{"compound": "CrB4", "space_group": "Pnnm", "method": "r2SCAN", "Cp at 300 K [J/(mol K)]": 70.0, "heat capacity per unit mass at 300 K [J/g·K]": 0.735, "electronic heat capacity [J/(mol K)]": 0.5}
{"compound": "MAX-phase Ti2AlN", "method": "r2SCAN", "Cp at 300 K [J/(mol K)]": 80.8, "heat capacity per unit mass at 300 K [J/g·K]": 0.592, "electronic heat capacity [J/(mol K)]": 1.2}